Calculated properties

LiCaZn4Ga2Al2 in C222, no. 21 / optPBE-vdW / volume per atom: 19.0 Å^3/atom
Rb2PuF7 in C2/c, no. 15 / r2SCAN / volume per atom: 16.2 Å^3/atom
Ba2La2NiAs4 in P2/m / r2SCAN / volume per atom: 29.5 Å^3/atom
Nb2Co12P7 in P-6, no. 174 / r2SCAN / volume per atom: 11.2 Å^3/atom